DFT results

trigonal Ag2BaS2(0001)/tetragonal GeO2(100); r2SCAN+rVV10; work of separation 0.42 J/m²; shortest distance across 2.52 Å; interface dipole -0.74 eV
PdZnBi2O6 [R3, No. 146]; r2SCAN + spin-orbit coupling (remark: The undoped crystal's own electrons and holes change the coefficient by 10 μV/K or more up to 10¹⁸ per cm³ at 600 K and up to 10¹⁹ at 900 K, and the second set's often at heavier doping and lower temperature too. Those values, of which some even have their sign reversed, hang on the gap, and on giving electrons and holes the same relaxation time. r2SCAN usually makes a gap too narrow. HSE06 gives these bands a gap of 1.74 eV); undoped Seebeck coefficient (600 K) -543 μV/K; undoped Seebeck coefficient (900 K) -396 μV/K
C7H8ClN3O4S2 [P2_1, No. 4]; r2SCAN+rVV10; volume 11.3 Å³ per atom
C6H6N2O2S [P2_1/c, No. 14]; r2SCAN+rVV10; electron effective mass 14.00 electron masses
cubic KCl(100)/tetragonal AcOCl(001); r2SCAN+rVV10; work of separation 0.379 J/m²; shortest distance across 2.93 Å; interface dipole -1.34 eV
ReCaBa2O6 [P-1, No. 2], (100) surface, terminated by a half layer of Ca over BaO2; r2SCAN; work function 1.91 eV
Pb2CaCs3Cl9 [P-3m1, No. 164]; r2SCAN+rVV10; band centre from the valence band top (filled shells, Cl 3p) -2.15 eV
ZrHfO4 [Pc, No. 7], N–La defect pair (NO–LaZr), compositionally ordered alloy; HSE06 (remark: La_Zr–N_O(+4) has rearranged away from the named sites; La_Zr–N_O(+4) may not be converged); net spin moment (charge +4) 0 μB
K10LaSi3O15N [R3, No. 146]; HSE06; calculated band gap 3.01 eV
Ni6CoFe [P4/mmm, No. 123]; PET-OMat-S (machine-learned potential); shear modulus (Hill average) 93.13 GPa; Young's modulus (Hill average) 236.9 GPa; elastic constant C11 325.7 GPa; elastic constant C12 59.19 GPa; elastic constant C13 135.1 GPa; elastic constant C33 247.4 GPa
Sn3Ge3S2Se2Te2 [Cm]; MACE-MPA-0 (machine-learned potential) (remark: doubtful: the cell and its end members may not have kept one structure); energy of mixing from Ge3SSeTe and Sn3SSeTe in the Cm structure 9.998 meV/atom
Al8RhY2 [P4/mmm, No. 123], Zn replacing Al (ZnAl) (site 3 of 3), with 3.12% zinc; r2SCAN; lattice constant a 4.257 Å; lattice constant c 11.17 Å; mean distance from the doped site to its 11 nearest neighbours 2.869 Å; change in volume per atom -0.160 %
Cu2TiZr2Hf [P4mm, No. 99]; r2SCAN; quadrupole coupling size (Ti) 7.54 MHz; highest NQR line (Ti) 1.62 MHz
Li14Pt5B10C10 [P-3m1], no spin; r2SCAN+D4; volume 9.1 Å³ per atom
CeAgLiCl6 [P-31c, No. 163]; r2SCAN+rVV10; electrons per atom (filled shells, Ag 4d) 9.9; band centre from the valence band top (filled shells, Ag 4d) -1.59 eV; electrons per atom (filled shells, Ce 5d) 2.0; electrons per atom (filled shells, Ce 4f) 1.0; band centre from the valence band top (filled shells, Ce 4f) -1.42 eV; electrons per atom (filled shells, Cl 3p) 5.4
InZnHf [P-6m2, No. 187]; r2SCAN; permittivity at 633 nm (ε1) 5.6; permittivity at 633 nm (ε2) 18
Sc5TlS8 [C2/m, No. 12]; r2SCAN; electron mass (at 12° from the normal to the bc plane) 0.63 m_e; electron mass (along b) 0.66 m_e; electron mass (at 12° from c) 1.5 m_e
Ge/Hg0.3125Zn0.6875S on GaAs(110); HSE06 + spin-orbit coupling (remark: this method failed a lab check: barrier for electrons); electron barrier from the first layer into the second -0.419 eV
Pa [Fm-3m]; r2SCAN; shear modulus 33.9 GPa; Young's modulus 91.3 GPa; Poisson ratio 0.35; density 15.3 g/cm³; hydrostatic bulk modulus 98.5 GPa; universal anisotropy index 13; vs experiment: Pa (I4/mmm): density = 15.4 g/cm³ (293 K, given as specific gravity); Pa (Pa-I, body-centered tetragonal, I4/mmm): bulk modulus = 118 GPa (298 K, isothermal, Birch-Murnaghan fit, high-pressure X-ray diffraction)
Li2PdAg2 [R-3m]; phonons alone in r2SCAN, at 300 K; mean free path of electrons at 300 K in r2SCAN 29.7 nm
glassy O66.67Zr33.33, H replacing O (HO); HSE06 (remark: this method missed its lab check; a learned potential made the glass); standard deviation over sites of the vertical level above valence band (charge 0 to +1) 0.16 eV
V2Ni3O8 [Cmce, No. 64], neutral O vacancy (Vac(O)), Wyckoff site 16g, x = 0.23, y = 0.12, z = 0.5, oxygen-rich environment; r2SCAN+U; change of net moment 0.0 μB
CoGeON [P4/mmm, No. 123]; r2SCAN (remark: has imaginary modes); most imaginary phonon frequency -371 cm-1; highest phonon frequency 453 cm-1
ReP4 [Pbca, No. 61]; r2SCAN; bulk over shear modulus 1.30; longitudinal sound speed 7.14 km/s; transverse sound speed 4.40 km/s; mean sound speed 4.85 km/s; Debye temperature 576 K; minimum lattice thermal conductivity 1.4 W/(m K)
SnAlInF6 [Cm, No. 8], hole-type charge carriers; r2SCAN + spin-orbit coupling; Seebeck coefficient at 600 K (doping 1e+18 per cm³) 811 μV/K; Seebeck coefficient at 600 K (doping 1e+19 per cm³) 612 μV/K; Seebeck coefficient at 600 K (doping 1e+20 per cm³) 414 μV/K; Seebeck coefficient at 600 K (doping 1e+21 per cm³) 213 μV/K
melt-quenched amorphous Co75Nb10Si15 (at.%); r2SCAN (remark: a learned potential made the glass; some cells are partly ordered); density 8.25 g/cm³
PdBi2AgO6 [R3, No. 146]; HSE06; calculated least direct gap 0.60 eV
Fm-3m KF(100) on Fm-3m SrO(100), fit 2; r2SCAN+rVV10 with HSE06 band edges; valence offset (film less substrate) -3.46 eV; conduction offset (film less substrate) 0.169 eV
Bi2Po2Se [R-3m, No. 166]; r2SCAN+rVV10; layer electron affinity 4.27 eV; layer thickness between outermost nuclei 7.33 Å; layer strain when freed -0.5 %; layer spacing in the crystal 10.33 Å; shortest contact between layers 3.95 Å
SnMg2S3O [Cm, No. 8], +1.8% shear deformation between [001] and [010]; PBEsol (remark: without LO-TO splitting); highest zone-center phonon 558 cm⁻¹
ZnNi2Sc2 [Immm, No. 71], (010)-plane biaxial strain: -2.25%, cell clamped out of plane; PBEsol+DMFT; largest lasting moment of a d shell in the paramagnet 0.029 μB; largest instantaneous moment of a d shell 0.983 μB; mass enhancement of the quasiparticles 1.073
NiBe [Pm-3m]; r2SCAN; unscreened plasma energy of free electrons 6.53 eV; plasmonic quality −ε1/ε2 at 633 nm 0.28; sunlight absorbed by an opaque piece 35 %; daylight through a 10 nm film 27 %; mean interband ε2 from 800 to 2500 nm 22